formula	symmetry	theory	lowest zone-center optical phonon frequency (negative if imaginary) [cm⁻¹]
CoPd3	P4/mmm	r2SCAN meta-GGA	98.40